Calculated properties

Q: What does r2SCAN+U give for ZnPdV2O6 (space group P1)?
A: The cell volume is 322.5 Å³ and the number of atoms in the cell is 30.

Q: What does PBEsol give for tin (space group Fm-3m)?
A: The unit cell volume is 106.4 Å³, the number of atoms in the cell is 4 and the volume per atom is 26.61 Å³.

Task: estimate the PET-OMAD-S (machine-learned potential) result for GaB4As4Sb (space group I-4).
Answer: volume of the unit cell (Z = 2) 318.6 Å³

Task: estimate the LAK result for CaZnCuGe2 (space group I-4m2).
Answer: cell volume V (10 atoms) 187.1 Å³ and volume per atom 18.71 Å³

Q: What does r2SCAN give for Ca2AgGa (space group Fm-3m)?
A: The unit cell volume (16 atoms) is 394.6 Å³ and the volume per atom is 24.66 Å³.

Task: estimate the r2SCAN result for ScAgZn10 (space group Pmmm).
Answer: unit cell volume 187.4 Å³ and number of formula units Z 1

Task: estimate the SevenNet-l3i5 (machine-learned potential) result for Ag2Co6CuIrAl6 (space group I4mm) (remark: doubtful: it relaxed to a cell whose proportions differ from the given one's by over 8%).
Answer: volume of the unit cell (32 atoms) 435.6 Å³ and volume per atom 13.61 Å³

Q: What does HSE06 give for B27 titanium monosilicide?
A: The conventional cell volume (Z = 4) is 116.4 Å³ and the volume per atom is 14.55 Å³.